Simulation summary

PBE run on In2CuPtMg2 (space group Fdd2) finished: net magnetic moment = 0.00 μB/atom
rev-vdW-DF2 run on ordered GeS0.5Se0.5 (space group Pmc21), two-dimensional (2D) nanosheet, 3 ML finished: cleavage energy = 0.48 J/m2
PBEsol run on ordered LaAs0.75P0.25 (space group Pm-3m) finished: density = 6.002 g/cm³, mean distance to the nearest neighbour = 3.039 Å, lattice constant a = 6.077 Å, mean distance from P to its 6 nearest neighbours = 3.039 Å, mean distance from As to its 6 nearest neighbours = 3.039 Å
r²SCAN run on OsSbP (space group Pmn21) finished: volume = 18.1 Å³/atom
r2SCAN+rVV10 run on Mg2ZnTe (space group Fm-3m) finished: width of the hyperbolic range of photon energy = 0.00 eV, chroma C* = 3, lightness L* = 89, redness a* = 3, yellowness b* = 0.00, least plasma energy over polarisations = 4.73 eV
PBEsol0 run on AlSc2N3 (space group P-3m1), +1.6% axial strain along [0001] at fixed cross-section finished: calculated band gap = 2.14 eV
r2SCAN+rVV10 run on Cu3SrO4 (space group Cmmm) finished: formation energy = -1.36 eV/atom
r²SCAN run on IrRhLu2 (space group Fm-3m) finished: net magnetic moment = 0.00 μB/atom
PET-OMAD-S (machine-learned potential) run on Sn3HfO8 (space group Immm) finished: bulk modulus = 191 GPa
PBEsol run on CaAl2Si2-type Mg2BaAs2 finished: hole mass (harmonic mean over directions) = 0.256 m_e
r²SCAN run on TaGe2 (space group P6222) finished: formation energy = -0.20 eV/atom
linear response in PBEsol run on Sc5S4 (space group P-3m1) finished: electron-phonon coupling λ = 0.58
WC run on GaAuO2 (space group P4mm) finished: density of states within about 0.2 eV of the Fermi level = 0.402 states/eV per atom
MACE-MPA-0 (machine-learned potential) run on ordered Sn1.5Ge1.5P4 (space group P-6) finished: elastic constant C44 = 6.33 GPa, highest zone-centre vibration of the computed cell = 418.3 cm⁻¹
PBE run on ScLaBaO4 (space group Aem2) finished: volume = 15.8 Å³/atom
r²SCAN run on Cd2BeLi3P3 (space group Cc) finished: density = 3.85 g/cm³, energy above competing phases = 48 meV/atom, cohesive energy = 2.87 eV/atom